Computed values

zinc blende AlAs by RPBE -> volume of the conventional unit cell 192.4 Å³, number of formula units Z 4
CdHg3Te4 [P-4m2] by Stillinger-Weber (force field) -> volume of the conventional unit cell 270.2 Å³, number of formula units Z 1, volume per atom 33.77 Å³
tetragonal YNi2Si2 (yttrium nickel silicide) [No. 139] by HISS -> unit cell volume 146.0 Å³, number of atoms in the cell 10
MoH [P42/mmc] by SevenNet-l3i5 (machine-learned potential) (remark: doubtful: it relaxed to a cell whose proportions differ from the given one's by over 8%) -> cell volume V 39.14 Å³, number of formula units Z 2, volume per atom 9.786 Å³
orthorhombic Ra2CoO3 (radium cobalt oxide) [No. 71] by r²SCAN+rVV10 -> unit cell volume (12 atoms) 222.5 Å³, volume per atom 18.54 Å³
Ti3AlO [Cmcm] by r2SCAN -> unit cell volume (20 atoms) 274.0 Å³
Ruddlesden–Popper Sr3Ti2O7 [I4/mmm] by rigid-ion Morse (force field) -> unit cell volume (Z = 2) 315.0 Å³
rhombohedral Ba6MgZnSe8 (barium magnesium zinc selenide) [No. 155] by LDA -> volume of the conventional unit cell (hexagonal axes) 1483 Å³, number of formula units Z 3, volume per atom 30.89 Å³
Cd3Zn2Te5 [I-4m2] by PBEsol -> volume of the unit cell (20 atoms) 631.4 Å³, volume per atom 31.57 Å³
tetragonal V3Zn intermetallic [No. 123] by r²SCAN+SOC -> unit cell volume 53.50 Å³, number of formula units Z 1
perovskite LuGaO3 [No. 62] by r2SCAN -> unit-cell volume (20 atoms) 213.2 Å³, volume per atom 10.66 Å³
cubic Hf3Cu3N (hafnium copper nitride) [No. 227] by r2SCAN -> cell volume V 1612 Å³, number of atoms in the cell 112, volume per atom 14.39 Å³